Simulation summary

At the rev-vdW-DF2 level, CrTaTe4 (space group Pmn21) shows a volume of the conventional unit cell (12 atoms) of 319.5 Å³.
According to r2SCAN, Y2ThSi4 (space group Immm, no. 71) has a conventional cell volume of 296.0 Å³ and a number of atoms in the cell of 14.
According to PBEsol, PbZn4Se2Te3 (space group I-4m2, no. 119) has a cell volume V of 568.9 Å³, a number of formula units Z of 2 and a volume per atom of 28.44 Å³.
At the PET-OMAD-S (machine-learned potential) level, ZrNb2AlC2 (space group P63/mmc) shows a unit cell volume (12 atoms) of 166.4 Å³.
At the PBEsol level, B11 TiAu (space group P4/nmm) shows a cell volume (4 atoms) of 65.72 Å³ and a volume per atom of 16.43 Å³.
According to r²SCANh, CaAg8Cd3Zn12Ga8S32 (space group P1, no. 1) has a conventional cell volume (Z = 1) of 1368 Å³.
According to r2SCAN, LaNi4Si (space group Cmmm, no. 65) has a unit cell volume (Z = 2) of 169.6 Å³ and a volume per atom of 14.13 Å³.
According to r2SCAN, BaNa2SiS3Se (space group P1, no. 1) has a unit cell volume (8 atoms) of 199.3 Å³.
At the r2SCAN level, TaSiS (space group P4/nmm, no. 129) shows a unit cell volume of 93.36 Å³, a number of formula units Z of 2 and a volume per atom of 15.56 Å³.
At the r²SCAN+rVV10 level, In2TeSe4 (space group I4/m, no. 87) shows a cell volume of 398.7 Å³, a number of formula units Z of 2 and a volume per atom of 28.48 Å³.
According to PET-OMAD-S (machine-learned potential), Ga3N2As (space group I-4m2, no. 119) has a unit cell volume of 174.5 Å³ and a number of formula units Z of 2.
According to r2SCAN, Ta3Ge2 (space group P4/mbm, no. 127) has a volume of the conventional unit cell of 164.7 Å³, a number of atoms in the cell of 10 and a volume per atom of 16.47 Å³.
According to r2SCAN, Zn5SSe3Te (space group R3m) has a conventional cell volume (hexagonal axes) of 575.2 Å³ and a number of atoms in the cell of 30.
According to r2SCAN, TiAl3-type Pd3In (space group I4/mmm) has a unit cell volume of 128.5 Å³ and a number of formula units Z of 2.
According to r2SCAN, Sr2UP2O10 (space group C2/m, no. 12) has a conventional cell volume of 422.1 Å³, a number of formula units Z of 2 and a volume per atom of 14.07 Å³.
According to MS2, GeCu (space group P63/mmc) has a volume of the conventional unit cell of 59.81 Å³, a number of formula units Z of 2 and a volume per atom of 14.95 Å³.
According to r²SCAN+rVV10, TiPt2SSe5 (space group P3m1, no. 156) has a conventional cell volume of 192.6 Å³ and a number of atoms in the cell of 9.
According to MACE-MPA-0 (machine-learned potential), Zr2Sb (space group I4/mmm, no. 139) has a cell volume V (12 atoms) of 270.5 Å³.
At the r2SCAN level, TiWRu2 (space group P4/mmm, no. 123) shows a cell volume V (Z = 1) of 58.38 Å³ and a volume per atom of 14.60 Å³.
At the r2SCAN level, Li3AlW2O9 (space group P3c1, no. 158) shows a unit cell volume of 289.2 Å³ and a number of atoms in the cell of 30.
According to HSEsol, Ga4As3Bi (space group P-43m) has a unit cell volume of 193.6 Å³ and a number of formula units Z of 1.
At the r²SCAN+rVV10 level, orpiment (As2S3) shows a cell volume V (20 atoms) of 472.4 Å³.
According to r²SCAN+D4, rock-salt CdS (space group Fm-3m, no. 225) has a volume of the unit cell (Z = 4) of 160.8 Å³.
At the r²SCAN+rVV10 level, Sr2LaPaS6 (space group R3, no. 146) shows a volume of the conventional unit cell (hexagonal axes) of 855.3 Å³ and a number of formula units Z of 3.